Computed values

[r²SCAN+rVV10] C10H12O2S4W in P-1, triclinic: energy above hull = 193 meV/atom, cohesive energy = 4.75 eV/atom, density = 2.26 g/cm³, formation energy with spin-orbit coupling = -0.209 eV/atom
[r²SCAN+rVV10] Hg3TeS2F6 in P-3m1, trigonal: energy above hull = 98 meV/atom, cohesive energy = 2.74 eV/atom, density = 6.21 g/cm³, formation energy with spin-orbit coupling = -1.379 eV/atom
[r²SCAN+rVV10] NaTlCuBr3 in P21/m, monoclinic: energy above hull = 33 meV/atom, cohesive energy = 3.02 eV/atom, density = 5.25 g/cm³, formation energy with spin-orbit coupling = -0.977 eV/atom
[r²SCAN+rVV10] YInS3 in P21/m, monoclinic: energy above hull = 81 meV/atom, cohesive energy = 4.77 eV/atom, density = 3.65 g/cm³
[r2SCAN meta-GGA] Sc3PuS6 in P21/m, monoclinic: energy above hull = 16 meV/atom, cohesive energy = 5.48 eV/atom, density = 4.60 g/cm³, formation energy with spin-orbit coupling = -2.165 eV/atom
[r2SCAN meta-GGA] BaSrBiInO6 in P42/nnm, tetragonal: energy above hull = 13 meV/atom, cohesive energy = 4.69 eV/atom, density = 7.27 g/cm³, formation energy with spin-orbit coupling = -2.086 eV/atom
[r²SCAN+rVV10] TlGeICl2 in Cm, monoclinic: energy above hull = 48 meV/atom, cohesive energy = 2.94 eV/atom, density = 4.75 g/cm³, formation energy with spin-orbit coupling = -0.804 eV/atom
[r²SCAN+U] Cs3WCl2F6 in C2/m, monoclinic: energy above hull = 52 meV/atom, density = 3.57 g/cm³
[r2SCAN meta-GGA] Ag2Cd(CO3)2 in R-3, rhombohedral: energy above hull = 37 meV/atom, cohesive energy = 4.67 eV/atom, density = 5.56 g/cm³
[r2SCAN meta-GGA] AgCuS in Cmcm, orthorhombic: energy above hull = 17 meV/atom, cohesive energy = 3.42 eV/atom, density = 6.14 g/cm³ [experiment: density 6.26 g/cm³ (stromeyerite, calculated from X-ray cell)]
[r²SCAN+rVV10] Na2YGaCl6 in R3, rhombohedral: energy above hull = 65 meV/atom, cohesive energy = 3.83 eV/atom, density = 2.60 g/cm³
[r²SCAN+U] RbFeF4 in Pmmn, orthorhombic: energy above hull = 0.0 meV/atom, density = 3.94 g/cm³
[r2SCAN meta-GGA] YbNiGa in Pnma, orthorhombic (remark: One compound that might be among its lowest competing phases, Yb2Ni5Ga5 (structure by analogy, space group Pm, with 36 atoms in its primitive cell), went uncalculated, so the energy above the hull may be too low): energy above hull = 0.0 meV/atom
[r2SCAN meta-GGA] BaZnAsF in P4/nmm: energy above hull = 0.0 meV/atom, cohesive energy = 3.93 eV/atom, density = 5.75 g/cm³
[r2SCAN meta-GGA] CeMgSbN in P4/nmm: energy above hull = 46 meV/atom, cohesive energy = 4.38 eV/atom, density = 5.80 g/cm³, formation energy with spin-orbit coupling = -1.132 eV/atom
[r²SCAN+rVV10] Cs2PdPt2S4 in Fmmm, orthorhombic: energy above hull = 0.0 meV/atom, cohesive energy = 4.28 eV/atom, density = 6.29 g/cm³, formation energy with spin-orbit coupling = -0.877 eV/atom
[r2SCAN meta-GGA] KMoTeO6 in P-31c, trigonal: energy above hull = 92 meV/atom, cohesive energy = 4.54 eV/atom, density = 4.19 g/cm³, formation energy with spin-orbit coupling = -1.668 eV/atom
[r2SCAN meta-GGA] BiO2 in Pnna, orthorhombic: energy above hull = 1 meV/atom, cohesive energy = 3.75 eV/atom, density = 8.96 g/cm³, formation energy with spin-orbit coupling = -0.940 eV/atom
[r2SCAN meta-GGA] CaCuPdF6 in P42nm, tetragonal: energy above hull = 73 meV/atom, cohesive energy = 4.14 eV/atom, density = 4.41 g/cm³
[r²SCAN+rVV10] C16H36N4NiO4P2S4 in P-1, triclinic: energy above hull = 133 meV/atom, cohesive energy = 4.24 eV/atom, density = 1.51 g/cm³
[r²SCAN+rVV10] Rb8I5Br3 in R-3m, rhombohedral: energy above hull = 8 meV/atom, cohesive energy = 2.95 eV/atom, density = 3.56 g/cm³, formation energy with spin-orbit coupling = -1.796 eV/atom
[r2SCAN meta-GGA] Na2Ba2UO2S4 in P-1: energy above hull = 0.0 meV/atom, cohesive energy = 4.98 eV/atom, density = 4.63 g/cm³, formation energy with spin-orbit coupling = -2.344 eV/atom
[r2SCAN meta-GGA] Ba2CaWN4 in Pmmn: energy above hull = 63 meV/atom, cohesive energy = 5.31 eV/atom, density = 5.93 g/cm³, formation energy with spin-orbit coupling = -1.143 eV/atom
[r2SCAN meta-GGA] K4ZnPu3O12 in Im-3m, cubic: energy above hull = 59 meV/atom, cohesive energy = 4.86 eV/atom, density = 6.51 g/cm³, formation energy with spin-orbit coupling = -2.494 eV/atom
[r²SCAN+U+rVV10] RbCdVBr6 in C2: energy above hull = 48 meV/atom, density = 3.96 g/cm³
[r²SCAN+rVV10] K2Cd2Te2S in C2/m, monoclinic: energy above hull = 4 meV/atom, cohesive energy = 2.75 eV/atom, density = 4.31 g/cm³, formation energy with spin-orbit coupling = -0.949 eV/atom
[r2SCAN meta-GGA] half-Heusler HfNiSi: energy above hull = 64 meV/atom, cohesive energy = 6.08 eV/atom, density = 9.26 g/cm³, formation energy with spin-orbit coupling = -0.847 eV/atom
[r2SCAN meta-GGA] EuHf(BO3)2 in R-3: energy above hull = 0.0 meV/atom, cohesive energy = 6.96 eV/atom, density = 6.15 g/cm³, formation energy with spin-orbit coupling = -3.161 eV/atom
[r²SCAN+rVV10] C15H10BrClO3S in P-1, triclinic: energy above hull = 271 meV/atom, cohesive energy = 5.10 eV/atom, density = 1.84 g/cm³
[r2SCAN meta-GGA] Cu(HSO4)2 in P21/c, monoclinic: energy above hull = 0.0 meV/atom, cohesive energy = 4.07 eV/atom, density = 2.86 g/cm³
[r2SCAN meta-GGA] RbTmP4O12 in P21/c, monoclinic (remark: 4f levels left out): energy above hull = 0.0 meV/atom, density = 4.02 g/cm³
[r2SCAN meta-GGA] Sr5Al10Si14O48 in P1, triclinic: energy above hull = 35 meV/atom, cohesive energy = 6.40 eV/atom, density = 2.96 g/cm³